Simulation summary

At the r2SCAN+rVV10 level, the platinum bismuth telluride Pt3Bi5Te (P2/m) shows a Pt-5d N(EF) per eV per Pt atom of 0.30, a Bi-6s N(EF) per eV per Bi atom of 0.059, a Bi-6p N(EF) per eV per Bi atom of 0.36, a Te-5s N(EF) per eV per Te atom of 0.039 and a Te-5p N(EF) per eV per Te atom of 0.33.